crystal  space group  functional  remark  result
cubic Al1 Bi1 Ca2 O6  Fm-3m  HSE06  -  unit-cell volume (40 atoms) 478.5 Å³
orthorhombic N3 Ta2 Zr1  Ima2  r2SCAN  -  conventional cell volume 287.2 Å³; number of atoms in the cell 24
tetragonal Ca3 Ge1 Se4  P4/mmm  MACE-MPA-0 (machine-learned potential)  -  volume of the unit cell 206.6 Å³; number of atoms in the cell 8; volume per atom 25.83 Å³
trigonal Mo2 Se3 Te1  P-3m1  PBE+D3(BJ)  -  conventional cell volume 249.5 Å³; number of atoms in the cell 12
monoclinic Co4 Fe6 Ni1 Pd1  C2/m  HSE06  doubtful: it relaxed to a cell whose proportions differ from the given one's by over 8%  cell volume V (24 atoms) 298.5 Å³; volume per atom 12.44 Å³
WC-type niobium(III) nitride  -  PET-MAD-S 1.6 (machine-learned potential)  -  unit-cell volume 21.92 Å³; number of atoms in the cell 2
K4ZnSb2  R-3m  B1WC  -  cell volume (hexagonal axes) 881.8 Å³; number of atoms in the cell 21
monoclinic Eu1 Gd1 Li1 S3  C2/m  r2SCAN  -  unit cell volume (24 atoms) 532.3 Å³; volume per atom 22.18 Å³
B2 PdCu  Pm-3m  LDA  -  unit cell volume (2 atoms) 25.00 Å³
trigonal K2 La2 S1 Se3  P3m1  PBEsol  -  cell volume 244.6 Å³; number of atoms in the cell 8
rhombohedral Ca2 Hf1 O6 Ti1  R3  r2SCAN+U  -  unit-cell volume (hexagonal axes) 384.0 Å³; number of formula units Z 3
monoclinic Ba1 Se6 Ta2  C2/m  r2SCAN  -  volume of the conventional unit cell (Z = 2) 557.3 Å³